First-principles data

Ti6Bi2P [P-62m] | PBEsol+DMFT | electronic specific heat coefficient C_el/T: 30.888 mJ/(mol K²)
tetragonal Ti₄ZrFe₅ [P4/mmm], at p = 6 GPa | PBEsol+DMFT | electronic specific heat coefficient C_el/T: 12.04 mJ/(mol K²)
RhCo4Ga5 [P4/mmm], (110) surface, 6.1 Å film | PBEsol+DMFT | electronic specific heat coefficient C_el/T: 33.21 mJ/(mol K²)
monoclinic Hf₂VPtSe₆Te₂ [Pm] | PBEsol+DMFT | electronic specific heat coefficient C_el/T: 46.15 mJ/(mol K²)
tetragonal TiCo₂Pt [P4/mmm], -0.75% biaxial strain parallel to (001) | PBEsol+DMFT | electronic specific heat coefficient C_el/T: 15.700 mJ/(mol K²)
rhombohedral TiNb₃Co₇Cu [R3m] | PBEsol+DMFT | electronic specific heat coefficient C_el/T: 53.40 mJ/(mol K²)
cubic FeGa [Pm3̄m] | PBEsol+DMFT | electronic specific heat coefficient C_el/T: 14.518 mJ/(mol K²)
tetragonal TiPt₅P [P4/mmm], +2% biaxial strain parallel to (001) | PBEsol+DMFT | electronic specific heat coefficient C_el/T: 12.138 mJ/(mol K²)
tetragonal Ir₄Pt₂AlCo₅ [I4/mmm] | PBEsol+DMFT | electronic specific heat coefficient C_el/T: 93.32 mJ/(mol K²)
monoclinic NiIr₂Se₄ [C2/m], -1.6% uniaxial strain parallel to [001] | PBEsol+DMFT | electronic specific heat coefficient C_el/T: 18.207 mJ/(mol K²)
Mn6CN2 [P-31m], at 10 GPa | PBEsol+DMFT | electronic specific heat coefficient C_el/T: 102.33 mJ/(mol K²)
Zr4VC3N2 [R-3m] | PBEsol+DMFT | electronic specific heat coefficient C_el/T: 7.62 mJ/(mol K²)
LaRhNiSnSb [P4/nmm], (100) surface, 4.4 Å film | PBEsol+DMFT | electronic specific heat coefficient C_el/T: 10.690 mJ/(mol K²)
cubic NbO [Pm3̄m], +0.5% uniaxial strain parallel to [111] | PBEsol+DMFT | electronic specific heat coefficient C_el/T: 2.588 mJ/(mol K²) [expt.: unstrained NbO (ordered defect NaCl, Pm-3m): Sommerfeld coefficient = 2.48 mJ/(mol K²)]
trigonal TaMoCN [P3̄m1] | PBEsol+DMFT | electronic specific heat coefficient C_el/T: 1.928 mJ/(mol K²)
tetragonal Pb₂RuTaO₆ [P4/mmm], +1% biaxial strain parallel to (110) | PBEsol+DMFT | electronic specific heat coefficient C_el/T: 26.19 mJ/(mol K²)